{"formula": "MoRu₃Ge₄", "sg": "R3", "xc": "PBEsol", "unit cell volume (hexagonal axes, Z = 3) [Å³]": 343.9}
{"formula": "Ta₆Co₆Si", "sg": "R-3m", "xc": "PBEsol", "cell volume (hexagonal axes, 39 atoms) [Å³]": 517.5}
{"formula": "In₂Al₂SbAs₃", "sg": "Cm", "xc": "rev-vdW-DF2", "unit-cell volume [Å³]": 440.1, "number of formula units Z": 2, "volume per atom [Å³]": 27.50}
{"formula": "CsAgAu₂Se₂", "sg": "C2/m", "xc": "HSE06", "cell volume [Å³]": 418.2, "number of atoms in the cell": 12}
{"formula": "Y2SiSe", "sg": "P4/mmm", "xc": "LDA", "cell volume [Å³]": 91.17, "number of formula units Z": 1, "volume per atom [Å³]": 22.79}
{"formula": "Zr₃Mo₁₃", "sg": "Amm2", "xc": "PBEsol", "cell volume V (Z = 2) [Å³]": 517.8}
{"formula": "antifluorite magnesium plumbide", "xc": "vdW-DF-cx", "volume of the conventional unit cell [Å³]": 327.4, "number of formula units Z": 4}
{"formula": "TiNiSi₂", "sg": "P4/nmm", "xc": "PET-OMat-S (machine-learned potential)", "volume of the conventional unit cell [Å³]": 106.9, "number of formula units Z": 2, "volume per atom [Å³]": 13.36}
{"formula": "In₅GaP₅As", "sg": "Pmm2", "xc": "PBEsol", "cell volume [Å³]": 298.7, "number of atoms in the cell": 12}
{"formula": "β-CoGa", "xc": "r²SCAN", "unit-cell volume (2 atoms) [Å³]": 23.01}
{"formula": "YB4", "sg": "P4/mbm", "xc": "r2SCANh", "unit cell volume (Z = 4) [Å³]": 202.0, "volume per atom [Å³]": 10.10}
{"formula": "cubic sodium tungstate", "xc": "rVV10", "volume of the conventional unit cell [Å³]": 764.4, "number of formula units Z": 8, "volume per atom [Å³]": 13.65}
{"formula": "zinc orthovanadate", "sg": "C2/m", "xc": "r²SCAN", "unit-cell volume (26 atoms) [Å³]": 315.4}
{"formula": "Cd4ZnSe2Te3", "sg": "Imm2", "xc": "BEEF-vdW", "unit-cell volume [Å³]": 663.2, "number of formula units Z": 2, "volume per atom [Å³]": 33.16}
{"formula": "chalcopyrite magnesium germanium arsenide", "xc": "r²SCAN", "unit-cell volume [Å³]": 394.8, "number of formula units Z": 4}
{"formula": "InGa₃As₄", "sg": "P-4m2", "xc": "LDA", "cell volume [Å³]": 187.9, "number of formula units Z": 1}
{"formula": "Mg4PbSiO8", "sg": "P3m1", "xc": "r²SCAN", "unit-cell volume (Z = 1) [Å³]": 160.7}
{"formula": "chalcopyrite silver gallium sulfide", "xc": "HSEsol", "unit cell volume (Z = 4) [Å³]": 335.4}
{"formula": "epsilon-cobalt monosilicide", "xc": "N12", "cell volume (8 atoms) [Å³]": 86.08}
{"formula": "ordered CdS₀.₂Te₀.₈", "sg": "R3m", "xc": "PBEsol", "cell volume (hexagonal axes) [Å³]": 966.7, "number of atoms in the cell": 30, "volume per atom [Å³]": 32.22}
{"formula": "AlB₃N₄", "sg": "Imm2", "xc": "PET-MAD-S 1.6+D3(BJ) (machine-learned potential)", "unit cell volume [Å³]": 171.9, "number of formula units Z": 2}
{"formula": "SrCu₂GaSn", "sg": "Imm2", "xc": "optB88-vdW", "cell volume [Å³]": 214.8, "number of formula units Z": 2, "volume per atom [Å³]": 21.48}
{"formula": "Ti₂Sn₂N", "sg": "P-3m1", "xc": "r²SCAN", "cell volume V [Å³]": 90.50, "number of formula units Z": 1}
{"formula": "hexagonal WC", "sg": "P-6m2", "xc": "BLYP", "unit cell volume [Å³]": 21.87, "number of atoms in the cell": 2}